orthorhombic CeNiAlSi₃ in Cmcm by HSE06 → unit-cell volume 390.0 Å³, number of formula units Z 4
Na2YSbO4 in P2/m by r2SCAN → cell volume V 111.8 Å³, number of atoms in the cell 8